First-principles data

DFT-r2SCAN run on Zr5S4 (space group I4/m) finished: unscreened plasma energy of free electrons = 2.39 eV, least unscreened plasma energy over polarisations = 2.32 eV, lowest plasmon = 19.66 eV, plasmonic quality −ε1/ε2 at 633 nm = 0.10, sunlight absorbed by an opaque piece = 48 %, daylight through a 10 nm film = 35 %
DFT-r2SCAN run on orthorhombic Sn4Zn4Y3 (space group Immm) finished: unscreened plasma energy of free electrons = 3.52 eV, least unscreened plasma energy over polarisations = 3.13 eV, lowest plasmon = 13.46 eV, sunlight absorbed by an opaque piece = 45 %, daylight through a 10 nm film = 22 %, width of hyperbolic range = 0.00 eV